First-principles data

With HSE06+D3, we obtain for TlPbCdIn₅(OH)₁₆F₈ [P1̄, No. 2] a volume of the conventional unit cell of 506.9 Å³ and a number of formula units Z of 1.
Calculations on AgZn₂InSe₄ [Pmn2₁, No. 31] with DFT (r2SCAN) yield a volume of the conventional unit cell of 404.3 Å³ and a number of atoms in the cell of 16.
With DFT (PBEsol), we obtain for Ca3NbN3 [Cmcm] a volume of the conventional unit cell (Z = 4) of 467.8 Å³ and a volume per atom of 16.71 Å³.
Calculations on InSb₃Se₂Te₄ [Pm, No. 6] with PET-OMat-S+D3(BJ) (machine-learned potential) yield a volume of the conventional unit cell of 291.7 Å³ and a number of atoms in the cell of 10.
Calculations on Mg₂YAg [F4̄3m, No. 216] with DFT (r2SCAN) yield a volume of the conventional unit cell of 355.9 Å³, a number of atoms in the cell of 16 and a volume per atom of 22.24 Å³.
Calculations on YSc₄GaN₆ [C2, No. 5] with DFT (PBE) yield a volume of the conventional unit cell of 284.1 Å³ and a number of formula units Z of 2.